DFT results

| formula | symmetry | case | method | remark | result |
|---|---|---|---|---|---|
| hexagonal KCuS | P63/mmc | - | AMSET (on r2SCAN's bands) | - | electron mobility (μe) of the cell's absorber 147.1 cm2/V·s; μp in the cell 29.3 cm2/V·s |
| rhombohedral Y3Ni3Zn2N2 | R-3m | - | GGA-PBEsol | - | mean atomic volume 15 Å3/atom |
| monoclinic RbTmP4O12 | P21/c | vacancy on the thulium sublattice | r2SCAN with HSE06 band edges | further charges may be stable | number of unpaired electrons outside 4f shells in charge state -1 0.00; number of unpaired electrons outside 4f shells in charge state -2 1; number of unpaired electrons outside 4f shells in charge state -3 0.00 |
| BaSr2CaAg | P4/mmm | - | r²SCAN | - | interband ε2 at 0.5 eV 41; interband ε2 at 0.75 eV 35; interband ε2 at 1 eV 26; interband ε2 at 1.25 eV 17; interband ε2 at 1.5 eV 11; interband ε2 at 2 eV 6.6 |
| trigonal Nb2CuCS2 | P3m1 | pressurized to 7.5 GPa | SevenNet-0 (machine-learned potential) | without LO-TO splitting | highest-frequency Γ mode without LO–TO splitting 454 cm^-1 |
| CsCl-type AgLi | Pm-3m | - | MACE-MPA-0 (machine-learned potential) | without LO-TO splitting | highest-frequency Γ mode without LO–TO splitting 298 cm^-1 |
| tetragonal NaPrO2 | I41/amd | interstitial oxygen | r2SCAN with HSE06 band edges | - | zero-phonon energy for hole capture at a centre of charge -2 2.38 eV; Franck-Condon shift dFC for capture of a hole by a center of charge -2 1.34 eV; emission peak energy for radiative hole capture in charge state -2 1.04 eV; emission FWHM at 300 K for hole capture in charge state -2 0.65 eV |
| orthorhombic La2PaN4 | Pbam | - | HSE | - | calculated Eg 0.6 eV |
| orthorhombic La7VO7Se5 | Cmcm | - | r²SCAN | - | electron effective mass m* 14.00 mₑ |
| tetragonal Cu2Au4Al | I4/mmm | - | r²SCAN | - | G-modulus 34.4 GPa; Young modulus 95.3 GPa; ν 0.38; ρ 13.6 g cm⁻³; hydrostatic bulk modulus 137 GPa; Ranganathan–Ostoja-Starzewski anisotropy index 2.6 |
| monoclinic NaBC6H3F5 | P21 | electrons as charge carriers | HSE06 with spin–orbit coupling | - | Seebeck coefficient α for a doping density of 1e+18/cm³ at 600 K -532 μV/K; Seebeck coefficient α for a doping density of 1e+19/cm³ at 600 K -336 μV/K; Seebeck coefficient α for a doping density of 1e+20/cm³ at 600 K -152 μV/K |
| hexagonal CaCoOS (21-30) | P63mc | - | r2SCAN+rVV10 | - | surface formation energy 1.1 J m-2 |
| trigonal CsYCdCl6 | P312 | - | r2SCAN0 | - | calculated Eg 6.7 eV |
| rhombohedral CsTcF6 | R-3m | - | PET-MAD-S 1.6 (machine-learned potential) | - | Hill shear modulus 4.60 GPa; Hill Young's modulus EH 12.46 GPa; C11 23.39 GPa; C12 10.30 GPa; C13 9.91 GPa; C33 22.13 GPa |
| orthorhombic Rh3O5(OH) | Pmn21 | - | r²SCAN | - | G-modulus 108 GPa; Young modulus 278 GPa |
| hexagonal FeGa2Al6 | P-62m | up-up-down spin configuration | BEEF-vdW | - | density of electronic states g(E) within roughly 0.4 eV on either side of the Fermi level 0.341 states/eV per atom; spin polarization around the Fermi energy 0.83 %; largest local magnetic moment (spin contribution) 0.568 Bohr magnetons; energy difference E − E(ferromagnetic start) -3.343 meV per Fe atom |